First-principles data

| compound | symmetry | method | theoretical smallest valence-to-conduction band gap at the same k-point [eV] | lab value |
|---|---|---|---|---|
| zinc-blende indium phosphide | - | PBE0@PBE | 1.977 | band gap = 1.3 eV (sphalerite) |
| rock-salt calcium telluride | #225 | HSE06@PBE | 3.566 | - |